Simulation summary

## NaAg$_6$Te$_4$ [I4/mmm]
r²SCAN+rVV10 results
unit cell volume (22 atoms): 556.8 Å³
volume per atom: 25.31 Å³

## γ-manganese dioxide [C2/m]
r2SCAN results
unit cell volume (18 atoms): 172.8 Å³

## cinnabar-type cadmium telluride [P3$_2$21]
LDA results
unit cell volume (Z = 3): 167.9 Å³

## BaSr$_2$Cd$_6$N$_6$ [P$\bar{3}$1m]
PET-MAD-S 1.6 (machine-learned potential) results
unit cell volume: 256.0 Å³
number of atoms in the cell: 15

## Cs$_2$AgScCl$_6$ [Fm$\bar{3}$m]
LAK results
unit cell volume (40 atoms): 1171 Å³
volume per atom: 29.29 Å³

## La$_2$AlWN$_5$ [P2$_1$2$_1$2$_1$]
r2SCAN results
unit cell volume: 550.4 Å³
number of atoms in the cell: 36

## Er3PrFe14Si6 [P6/mmm]
PBE results
unit cell volume: 342.5 Å³
number of formula units Z: 1

## Ra$_2$Pt$_2$Cu [Immm]
PBEsol results
unit cell volume (10 atoms): 254.0 Å³
volume per atom: 25.40 Å³

## CoNi$_3$S$_4$ [P$\bar{4}$3m]
r²SCAN+rVV10 results
unit cell volume: 128.7 Å³
number of atoms in the cell: 8
volume per atom: 16.09 Å³

## La$_{10}$Ga$_3$Bi$_3$ [P$\bar{6}$2m]
r2SCAN results
unit cell volume (Z = 1): 532.6 Å³

## WCu$_{12}$ [Im$\bar{3}$]
SevenNet-l3i5 (machine-learned potential) results
unit cell volume (26 atoms): 327.5 Å³

## Sr$_2$Ca$_2$Mg [I4/mmm]
r2SCAN results
unit cell volume: 434.2 Å³
number of atoms in the cell: 10

## Sn$_2$PbSi$_5$ [Cmm2]
r2SCAN results
unit cell volume: 409.1 Å³
number of formula units Z: 2

## MgAu2SnS4 [P-42m]
SevenNet-l3i5 (machine-learned potential) results
unit cell volume: 195.2 Å³
number of atoms in the cell: 8

## TiW$_2$Nb$_3$C$_3$ [R3]
vdW-DF3-opt1 results
unit cell volume (hexagonal axes): 354.7 Å³
number of atoms in the cell: 27
volume per atom: 13.14 Å³

## Tl$_2$GaGe$_2$Si$_2$BO$_{12}$ [I4$_1$]
r2SCAN results
unit cell volume (160 atoms): 2310 Å³